Simulation summary

Co3Ni2Pt4 (C2/m)
functional: DFT-r2SCAN
DOS at E_F: 0.69 per eV per atom

C10H10Cl6N2O2U (P-1)
functional: r2SCAN+rVV10
energy above the convex hull: 196 meV per atom
cohesion energy: 4.79 eV per atom
volumetric mass density: 2.43 g cm⁻³
formation energy with SOC: -0.611 eV per atom